Tl4CrPu3S8 (space group No. 166) by r2SCAN+rVV10 → minimum Cr–S interatomic distance 2.54 Å, minimum Pu–S interatomic distance 2.75 Å, minimum Tl–S interatomic distance 3.16 Å
C12H11N3 (space group P21) by r2SCAN+rVV10 → heat of formation 0.05 eV per atom
FeAuO (space group Cm) by r²SCAN → total spin moment (SOC included) 1.95 μB per formula unit
CaFe2O4 (space group No. 62), at 600 K by r2SCAN+U → a-axis lattice thermal conductivity 3.2 W/m-K, κ_ph ∥ b 5.3 W/m-K, LTC along the c-axis 3.1 W/m-K